Computed values

Task: estimate the r2SCAN+rVV10 result for PrMg₂(110) (Fd3̄m) on a BAs(110) (F4̄3m) substrate.
Answer: shortest distance across 2.45 Å and interface dipole -1.66 eV

Task: estimate the r2SCAN+rVV10 result for ScB₁₂(100) (Fm3̄m) on a TaON(100) (P2₁/c) substrate.
Answer: shortest distance across 1.39 Å and interface dipole -0.329 eV

Q: What does r2SCAN+rVV10 give for Sr₂In₂O₅(100) (Ima2) on a SiGe(110) (F4̄3m) substrate?
A: The shortest distance across is 1.63 Å.

Task: estimate the r2SCAN+rVV10 result for TbAs(100) (Fm3̄m) on an YInO₃(101̄0) (P6₃cm) substrate.
Answer: shortest distance across 2.14 Å and interface dipole 0.745 eV

Q: What does r2SCAN+rVV10 give for P42/mnm V8N(100) on I4/mmm Ba2ZrO4(001)?
A: The shortest distance across is 1.87 Å and the interface dipole is 4.40 eV.

Task: estimate the r2SCAN+rVV10 result for YB₁₂(111) (Fm3̄m) on a Rb₂Te(111) (Fm3̄m) substrate.
Answer: shortest distance across 3.22 Å

Task: estimate the r2SCAN+rVV10 result for TbAs(100) (Fm3̄m) on a Dy₂O₃(110) (Ia3̄) substrate.
Answer: shortest distance across 2.16 Å and interface dipole 1.92 eV

Task: estimate the r2SCAN+rVV10 result for Mo₃Te₄(101̄1) (R3̄) on a NbAs(001) (I4₁md) substrate.
Answer: shortest distance across 2.72 Å

Q: What does r2SCAN+rVV10 give for V(110) (Im3̄m) on an AlInAs₂(100) (P4̄m2) [zincblende (110)] substrate?
A: The shortest distance across is 2.49 Å and the interface dipole is 0.72 eV.

Q: What does r2SCAN+rVV10 give for TiO(201̄) (C2/m) on a NaRhO₂(101̄4) (R3̄m) substrate?
A: The shortest distance across is 1.84 Å and the interface dipole is -0.70 eV.

Q: What does r2SCAN+rVV10 give for Fm-3m Pt(111) on P42/nmc ZrO2(101)?
A: The shortest distance across is 2.07 Å and the interface dipole is 0.687 eV.

Task: estimate the r2SCAN+rVV10 result for Ni(100) (Fm3̄m) on a K₂S₃(010) (Cmc2₁) substrate.
Answer: shortest distance across 2.16 Å and interface dipole 1.44 eV

Task: estimate the r2SCAN+rVV10 result for TaB₂(101̄1) (P6/mmm) on a RuGa₂(111) (Fddd) substrate, fit 2.
Answer: shortest distance across 2.02 Å and interface dipole -0.0693 eV

Task: estimate the r2SCAN+rVV10 result for Fm-3m LaMg3(110) on Pnma YAlO3(001).
Answer: shortest distance across 2.10 Å and interface dipole 0.540 eV

Task: estimate the r2SCAN+rVV10 result for Hf₃AlN(001) (Cmcm) on a CaMg₂Sb₂(0001) (P3̄m1) substrate.
Answer: shortest distance across 2.65 Å and interface dipole 0.813 eV

Q: What does r2SCAN+rVV10 give for Pm-3m SrMg(100) on Pmn21 Cu2CdSiS4(010)?
A: The shortest distance across is 2.63 Å and the interface dipole is -1.16 eV.